DFT results

BaWO4 (P21/c), Ta on W's site, site 4e at 0.01 0.16 0.42 by r²SCAN with HSE06 band edges (remark: further charges may be stable) => (+1/+2) thermodynamic transition level below the conduction band edge 4.30 eV, (-1/+1) thermodynamic transition level above the valence band edge 1.26 eV, (-1/+1) thermodynamic transition level below the conduction band edge 3.87 eV
anatase TiO2 (I41/amd), Br on O's site by HSE06 (remark: further charges may be stable) => (0/+1) thermodynamic transition level below the conduction band edge 0.00 eV
monoclinic double perovskite InNbO6Sr2, Sr-site vacancy (V_Sr) by r²SCAN with HSE06 band edges => (+1/+2) thermodynamic transition level below the conduction band edge 4.43 eV, (-2/-1) thermodynamic transition level above the valence band edge 1.29 eV, (-2/-1) thermodynamic transition level below the conduction band edge 3.98 eV
monoclinic Al2O7Si2 (#15), native O interstitial (O_i) by r²SCAN with HSE06 band edges => (+1/+2) thermodynamic transition level below the conduction band edge 7.09 eV, (0/+1) thermodynamic transition level above the valence band edge 1.70 eV, (0/+1) thermodynamic transition level below the conduction band edge 5.48 eV, (-1/0) thermodynamic transition level above the valence band edge 3.08 eV, (-1/0) thermodynamic transition level below the conduction band edge 4.11 eV
calcite-type indium borate (#167), Si atom occupying a B lattice site (Si_B) by r²SCAN with HSE06 band edges => (0/+1) thermodynamic transition level below the conduction band edge 0.38 eV
Pb2ZrTiO6 (P4mm), N on O's site, site 4d at 0.26 0.26 0.35 by r²SCAN with HSE06 band edges => (+2/+3) thermodynamic transition level below the conduction band edge 2.97 eV
θ-alumina (#12), N atom occupying an O lattice site (N_O), Wyckoff 4i, at 0.5 0 0.76 in direct coordinates by HSE06 => (0/+1) thermodynamic transition level below the conduction band edge 5.29 eV, (-1/0) thermodynamic transition level above the valence band edge 3.30 eV, (-1/0) thermodynamic transition level below the conduction band edge 3.28 eV
black phosphorus (P), Cu interstitial defect (Cu_i) by HSE06 (remark: further charges may be stable) => (0/+1) thermodynamic transition level below the conduction band edge 0.02 eV
orthorhombic AgVO3·H2O (#62), O-site vacancy (v_O), crystallographic site 4c, frac. coords. [0.45, 0.25, 0.84] by DD-RSH-CAM => (+1/+2) thermodynamic transition level below the conduction band edge 3.96 eV
orthorhombic Mg2N3V (#36), antisite Mg on the vanadium sublattice (Mg_V) by r²SCAN with HSE06 band edges => (+2/+3) thermodynamic transition level below the conduction band edge 2.76 eV
Ba3HfF10 (Cmcm), O on F's site, site 8g at 0.16 0.6 0.25 by r²SCAN with HSE06 band edges => (+2/+3) thermodynamic transition level below the conduction band edge 8.82 eV, (+1/+2) thermodynamic transition level above the valence band edge 1.31 eV, (+1/+2) thermodynamic transition level below the conduction band edge 7.64 eV, (0/+1) thermodynamic transition level above the valence band edge 2.13 eV, (0/+1) thermodynamic transition level below the conduction band edge 6.82 eV
cubic ordered Ga0.25Al0.75N (#215), native N interstitial (N_i) by r²SCAN with HSE06 band edges (remark: further charges may be stable) => (+2/+3) thermodynamic transition level below the conduction band edge 4.57 eV, (+1/+2) thermodynamic transition level above the valence band edge 0.69 eV, (+1/+2) thermodynamic transition level below the conduction band edge 3.94 eV, (0/+1) thermodynamic transition level above the valence band edge 2.33 eV, (0/+1) thermodynamic transition level below the conduction band edge 2.30 eV